DFT results

When SmNiAs (P-6m2) is calculated with r2SCAN meta-GGA, the energy above hull is 45 meV/atom, the states at Fermi level is 0.55 per eV per atom, the unenhanced Sommerfeld coefficient is 3.93 mJ/(mol K²) and the density is 8.26 g/cm³.
We ran r2SCAN meta-GGA on U6Co (I4/mcm) and found that its energy above hull is 40 meV/atom, its cohesive energy is 5.36 eV/atom, its states at Fermi level is 1.64 per eV per atom, its unenhanced Sommerfeld coefficient is 27.09 mJ/(mol K²), its density is 18.32 g/cm³ and its formation energy with spin-orbit coupling is -0.027 eV/atom. Experimentally, it has a Sommerfeld coefficient of 126 mJ/(mol K²) and a density of 17.7 g/cm³.
We ran r2SCAN meta-GGA on MnPt12In3 (P4/mmm) and found that its energy above hull is 6 meV/atom, its cohesive energy is 5.36 eV/atom, its states at Fermi level is 0.86 per eV per atom, its unenhanced Sommerfeld coefficient is 32.3 mJ/(mol K²), its density is 17.92 g/cm³ and its formation energy with spin-orbit coupling is -0.416 eV/atom.
When YNiSb (P63/mmc) is calculated with r2SCAN meta-GGA, the energy above hull is 91 meV/atom, the cohesive energy is 4.67 eV/atom, the states at Fermi level is 0.42 per eV per atom, the unenhanced Sommerfeld coefficient is 2.97 mJ/(mol K²), the density is 7.08 g/cm³ and the formation energy with spin-orbit coupling is -0.898 eV/atom.
We ran r²SCAN+rVV10 on Cs2PmUSe4 (P2/m) and found that its energy above hull is 0.0 meV/atom, its states at Fermi level is 0.06 per eV per atom, its unenhanced Sommerfeld coefficient is 1.04 mJ/(mol K²), its density is 5.92 g/cm³, its net moment without 4f moments is 3 μB per formula unit and its formation energy with spin-orbit coupling is -1.808 eV/atom.
When ZrTi2Ga2 (P4/mbm) is calculated with r2SCAN meta-GGA, the energy above hull is 81 meV/atom, the cohesive energy is 4.64 eV/atom, the states at Fermi level is 0.78 per eV per atom, the unenhanced Sommerfeld coefficient is 9.20 mJ/(mol K²) and the density is 6.21 g/cm³.
When Sc2Zn3Al3 (Amm2) is calculated with r2SCAN meta-GGA, the energy above hull is 52 meV/atom, the cohesive energy is 3.28 eV/atom, the states at Fermi level is 0.39 per eV per atom, the unenhanced Sommerfeld coefficient is 7.44 mJ/(mol K²) and the density is 4.59 g/cm³.
When Li4AgAl (Immm) is calculated with r2SCAN meta-GGA, the energy above hull is 0.0 meV/atom, the cohesive energy is 2.29 eV/atom, the states at Fermi level is 0.28 per eV per atom, the unenhanced Sommerfeld coefficient is 3.96 mJ/(mol K²) and the density is 2.82 g/cm³.
We ran r2SCAN meta-GGA on Ba2RhPt (Amm2) and found that its energy above hull is 51 meV/atom, its cohesive energy is 4.31 eV/atom, its states at Fermi level is 0.50 per eV per atom, its unenhanced Sommerfeld coefficient is 4.72 mJ/(mol K²), its density is 7.67 g/cm³ and its formation energy with spin-orbit coupling is -0.492 eV/atom.
We ran r2SCAN meta-GGA on Ni5AlP (P4/mmm) and found that its energy above hull is 0.0 meV/atom, its cohesive energy is 4.86 eV/atom, its states at Fermi level is 0.15 per eV per atom, its unenhanced Sommerfeld coefficient is 2.45 mJ/(mol K²) and its density is 7.45 g/cm³.
When La3Ag2In2 (C2/m) is calculated with r2SCAN meta-GGA, the energy above hull is 40 meV/atom, the cohesive energy is 3.66 eV/atom, the states at Fermi level is 0.62 per eV per atom, the unenhanced Sommerfeld coefficient is 10.15 mJ/(mol K²) and the density is 6.90 g/cm³.
We ran r2SCAN meta-GGA on MgPd6Ga (Cmmm) and found that its energy above hull is 29 meV/atom, its cohesive energy is 4.11 eV/atom, its states at Fermi level is 0.56 per eV per atom, its unenhanced Sommerfeld coefficient is 10.64 mJ/(mol K²) and its density is 10.16 g/cm³.
We ran r2SCAN meta-GGA on TaNb4Se2S2 (C2/m) and found that its energy above hull is 40 meV/atom, its cohesive energy is 5.85 eV/atom, its states at Fermi level is 0.45 per eV per atom, its unenhanced Sommerfeld coefficient is 9.54 mJ/(mol K²), its density is 7.93 g/cm³ and its formation energy with spin-orbit coupling is -0.886 eV/atom.
When FeSn (Pmma) is calculated with r2SCAN meta-GGA, the energy above hull is 151 meV/atom, the cohesive energy is 3.81 eV/atom, the states at Fermi level is 0.49 per eV per atom, the unenhanced Sommerfeld coefficient is 2.30 mJ/(mol K²), the density is 7.84 g/cm³ and the formation energy with spin-orbit coupling is 0.154 eV/atom.
We ran r2SCAN meta-GGA on Sr3Al2SnO9 (P-3m1) and found that its energy above hull is 90 meV/atom, its cohesive energy is 5.47 eV/atom, its states at Fermi level is 0.38 per eV per atom, its unenhanced Sommerfeld coefficient is 13.5 mJ/(mol K²), its density is 5.45 g/cm³ and its formation energy with spin-orbit coupling is -2.707 eV/atom.
When Ba2Cu2AmNbO8 (P4/mmm) is calculated with r2SCAN meta-GGA, the energy above hull is 11 meV/atom, the cohesive energy is 5.62 eV/atom, the states at Fermi level is 0.14 per eV per atom, the unenhanced Sommerfeld coefficient is 4.5 mJ/(mol K²), the density is 7.69 g/cm³ and the formation energy with spin-orbit coupling is -2.536 eV/atom.
When La2Au4Zn3In (P-4m2) is calculated with r2SCAN meta-GGA, the energy above hull is 20 meV/atom, the cohesive energy is 3.46 eV/atom, the states at Fermi level is 0.69 per eV per atom, the unenhanced Sommerfeld coefficient is 16.3 mJ/(mol K²), the density is 10.61 g/cm³ and the formation energy with spin-orbit coupling is -0.648 eV/atom.
When Mn2CoSi (Pmmm) is calculated with r2SCAN meta-GGA, the energy above hull is 114 meV/atom, the cohesive energy is 4.24 eV/atom, the states at Fermi level is 0.40 per eV per atom, the unenhanced Sommerfeld coefficient is 3.72 mJ/(mol K²) and the density is 6.91 g/cm³.
When Mn2RuAs (F-43m) is calculated with r2SCAN meta-GGA, the energy above hull is 194 meV/atom, the cohesive energy is 4.04 eV/atom, the states at Fermi level is 0.65 per eV per atom, the unenhanced Sommerfeld coefficient is 6.16 mJ/(mol K²) and the density is 8.59 g/cm³.
We ran r2SCAN meta-GGA on Ca2Co2Sn2C (C2/m) and found that its energy above hull is 147 meV/atom, its cohesive energy is 4.25 eV/atom, its states at Fermi level is 0.37 per eV per atom, its unenhanced Sommerfeld coefficient is 6.09 mJ/(mol K²), its density is 5.46 g/cm³ and its formation energy with spin-orbit coupling is -0.282 eV/atom.
We ran r2SCAN meta-GGA on BaPt2In (P63/mmc) and found that its energy above hull is 37 meV/atom, its cohesive energy is 4.73 eV/atom, its states at Fermi level is 0.37 per eV per atom, its unenhanced Sommerfeld coefficient is 3.48 mJ/(mol K²), its density is 10.24 g/cm³ and its formation energy with spin-orbit coupling is -0.740 eV/atom.
When Y2Pt6ZnB (R-3m) is calculated with r2SCAN meta-GGA, the energy above hull is 53 meV/atom, the cohesive energy is 5.95 eV/atom, the states at Fermi level is 0.34 per eV per atom, the unenhanced Sommerfeld coefficient is 8.1 mJ/(mol K²), the density is 13.52 g/cm³ and the formation energy with spin-orbit coupling is -0.920 eV/atom.
When Al (Pm-3n) is calculated with r2SCAN meta-GGA, the energy above hull is 93 meV/atom, the cohesive energy is 3.50 eV/atom, the states at Fermi level is 0.41 per eV per atom, the unenhanced Sommerfeld coefficient is 0.96 mJ/(mol K²) and the density is 2.75 g/cm³. Measurements on Al (Fm-3m) find a cohesive energy of 3.34 eV per atom. Measurements on Al (fcc, Fm-3m) find a density of 2.7 g/cm³. Measurements on Al (phase not stated) find a Sommerfeld coefficient of 1.35 mJ/(mol K²) (normal state in 300 Oe field, low-temperature specific heat).
When Ti2V3C4 (C2/m) is calculated with r2SCAN meta-GGA, the energy above hull is 43 meV/atom, the cohesive energy is 6.73 eV/atom, the states at Fermi level is 0.42 per eV per atom, the unenhanced Sommerfeld coefficient is 8.91 mJ/(mol K²) and the density is 5.33 g/cm³.